Calculated properties

With HSE06 + spin-orbit coupling, we obtain for hole carriers in monoclinic Y₂O₃ a Seebeck coefficient at 600 K (doping 1e+18 per cm³) of 803 μV/K, a Seebeck coefficient at 600 K (doping 1e+19 per cm³) of 605 μV/K, a Seebeck coefficient at 600 K (doping 1e+20 per cm³) of 407 μV/K and a Seebeck coefficient at 600 K (doping 1e+21 per cm³) of 216 μV/K.
Calculations on hole carriers in K₂BaMo₂O₈ (R3̄m, No. 166) with r2SCAN + spin-orbit coupling (remark: The holes are so heavy that they may hop rather than move in bands, which the calculation assumes) yield a Seebeck coefficient at 600 K (doping 1e+18 per cm³) of 816 μV/K, a Seebeck coefficient at 600 K (doping 1e+19 per cm³) of 618 μV/K, a Seebeck coefficient at 600 K (doping 1e+20 per cm³) of 420 μV/K and a Seebeck coefficient at 600 K (doping 1e+21 per cm³) of 228 μV/K.
Calculations on electrons in TlAgV2O6 (C2/c) with r2SCAN + spin-orbit coupling (remark: The electrons are so heavy that they may hop rather than move in bands, which the calculation assumes) yield a Seebeck coefficient at 600 K (doping 1e+18 per cm³) of -827 μV/K, a Seebeck coefficient at 600 K (doping 1e+19 per cm³) of -629 μV/K, a Seebeck coefficient at 600 K (doping 1e+20 per cm³) of -430 μV/K and a Seebeck coefficient at 600 K (doping 1e+21 per cm³) of -231 μV/K.
With r2SCAN + spin-orbit coupling, we obtain for conduction-band electrons in SrNb₄O₁₁ (P6₃22, No. 182) a Seebeck coefficient at 600 K (doping 1e+18 per cm³) of -783 μV/K, a Seebeck coefficient at 600 K (doping 1e+19 per cm³) of -584 μV/K, a Seebeck coefficient at 600 K (doping 1e+20 per cm³) of -387 μV/K and a Seebeck coefficient at 600 K (doping 1e+21 per cm³) of -196 μV/K.
With HSE06 + spin-orbit coupling, we obtain for electrons in GaGeAsSe (P3m1) a Seebeck coefficient at 600 K (doping 1e+18 per cm³) of -595 μV/K, a Seebeck coefficient at 600 K (doping 1e+19 per cm³) of -399 μV/K, a Seebeck coefficient at 600 K (doping 1e+20 per cm³) of -218 μV/K and a Seebeck coefficient at 600 K (doping 1e+21 per cm³) of -84 μV/K.
Calculations on hole carriers in MgZrN₂ (I4₁/amd, No. 141) with HSE06 + spin-orbit coupling yield a Seebeck coefficient at 600 K (doping 1e+18 per cm³) of 624 μV/K, a Seebeck coefficient at 600 K (doping 1e+19 per cm³) of 427 μV/K, a Seebeck coefficient at 600 K (doping 1e+20 per cm³) of 239 μV/K and a Seebeck coefficient at 600 K (doping 1e+21 per cm³) of 96 μV/K.
Calculations on holes in SnTe (R3m) with r2SCAN + spin-orbit coupling (remark: The undoped crystal's own electrons and holes change the coefficient by 10 μV/K or more up to 10¹⁸ per cm³ at 300 K, up to 10¹⁹ at 600 K and up to 10²⁰ at 900 K, and the second set's often at heavier doping and lower temperature too. Those values hang on the gap, and on giving electrons and holes the same relaxation time. r2SCAN usually makes a gap too narrow. HSE06 gives these bands a gap of 0.23 eV) yield a Seebeck coefficient at 600 K (doping 1e+20 per cm³) of 154 μV/K and a Seebeck coefficient at 600 K (doping 1e+21 per cm³) of 69 μV/K.
Calculations on hole carriers in CuIn₂AsS₂ (I4̄m2, No. 119) with r2SCAN + spin-orbit coupling (remark: The undoped crystal's own electrons and holes change the coefficient by 10 μV/K or more up to 10¹⁹ per cm³ at 300 K, up to 10²⁰ at 600 K and up to 10²⁰ at 900 K, and the second set's often at heavier doping and lower temperature too. Those values, of which some even have their sign reversed, hang on the overlap, and on giving electrons and holes the same relaxation time. r2SCAN can close a real gap) yield a Seebeck coefficient at 600 K (doping 1e+18 per cm³) of -47 μV/K, a Seebeck coefficient at 600 K (doping 1e+20 per cm³) of 202 μV/K and a Seebeck coefficient at 600 K (doping 1e+21 per cm³) of 132 μV/K.
Calculations on conduction-band electrons in BaSn₂IF₅ (Pmma, No. 51) with HSE06 + spin-orbit coupling yield a Seebeck coefficient at 600 K (doping 1e+18 per cm³) of -528 μV/K, a Seebeck coefficient at 600 K (doping 1e+19 per cm³) of -334 μV/K, a Seebeck coefficient at 600 K (doping 1e+20 per cm³) of -174 μV/K and a Seebeck coefficient at 600 K (doping 1e+21 per cm³) of -100 μV/K.
Calculations on electrons in rhombohedral BaTiO3 (R3m) with HSE06 + spin-orbit coupling yield a Seebeck coefficient at 600 K (doping 1e+18 per cm³) of -750 μV/K, a Seebeck coefficient at 600 K (doping 1e+19 per cm³) of -552 μV/K, a Seebeck coefficient at 600 K (doping 1e+20 per cm³) of -356 μV/K and a Seebeck coefficient at 600 K (doping 1e+21 per cm³) of -177 μV/K.
Calculations on conduction-band electrons in In₂Te₂S (C2/m, No. 12) with HSE06 + spin-orbit coupling yield a Seebeck coefficient at 600 K (doping 1e+18 per cm³) of -560 μV/K, a Seebeck coefficient at 600 K (doping 1e+19 per cm³) of -364 μV/K, a Seebeck coefficient at 600 K (doping 1e+20 per cm³) of -189 μV/K and a Seebeck coefficient at 600 K (doping 1e+21 per cm³) of -74 μV/K.
Calculations on conduction-band electrons in Mg₂B₂₄C (P4̄n2, No. 118) with HSE06 + spin-orbit coupling yield a Seebeck coefficient at 600 K (doping 1e+18 per cm³) of -553 μV/K, a Seebeck coefficient at 600 K (doping 1e+19 per cm³) of -357 μV/K, a Seebeck coefficient at 600 K (doping 1e+20 per cm³) of -179 μV/K and a Seebeck coefficient at 600 K (doping 1e+21 per cm³) of -71 μV/K.
Calculations on holes in TlNdSe2 (R-3m) with HSE06 yield a Seebeck coefficient at 600 K (doping 1e+18 per cm³) of 417 μV/K, a Seebeck coefficient at 600 K (doping 1e+19 per cm³) of 226 μV/K and a Seebeck coefficient at 600 K (doping 1e+20 per cm³) of 82 μV/K.
With HSE06 + spin-orbit coupling, we obtain for hole carriers in defect chalcopyrite ZnAl₂Se₄ a Seebeck coefficient at 600 K (doping 1e+18 per cm³) of 699 μV/K, a Seebeck coefficient at 600 K (doping 1e+19 per cm³) of 502 μV/K, a Seebeck coefficient at 600 K (doping 1e+20 per cm³) of 308 μV/K and a Seebeck coefficient at 600 K (doping 1e+21 per cm³) of 144 μV/K.
Calculations on hole carriers in CdCON₂H₄Cl₂ (P1̄, No. 2) with HSE06 + spin-orbit coupling (remark: The holes are so heavy that they may hop rather than move in bands, which the calculation assumes) yield a Seebeck coefficient at 600 K (doping 1e+18 per cm³) of 815 μV/K, a Seebeck coefficient at 600 K (doping 1e+19 per cm³) of 616 μV/K, a Seebeck coefficient at 600 K (doping 1e+20 per cm³) of 418 μV/K and a Seebeck coefficient at 600 K (doping 1e+21 per cm³) of 218 μV/K.
With HSE06 + spin-orbit coupling, we obtain for conduction-band electrons in CdZnS₂ (P4̄m2, No. 115) a Seebeck coefficient at 600 K (doping 1e+18 per cm³) of -370 μV/K, a Seebeck coefficient at 600 K (doping 1e+19 per cm³) of -184 μV/K and a Seebeck coefficient at 600 K (doping 1e+20 per cm³) of -57 μV/K.